DFT results

Sn3Ge5 in Pm | r2SCAN | volume of the unit cell (16 atoms) 436.5 Å³ | volume per atom 27.28 Å³